r²SCAN predicts that the Mössbauer signal from 197Au nuclei in cubic Ti-Pd-Au-Zn compound TiPdAuZn (F-43m) has a Mössbauer quadrupole splitting of gold of 0.00 mm/s.
r²SCAN gives the Mössbauer signal from 197Au nuclei in cubic Au-Ga-Al compound AuGaAl (F-43m) a Mössbauer quadrupole splitting of gold of 0.00 mm/s.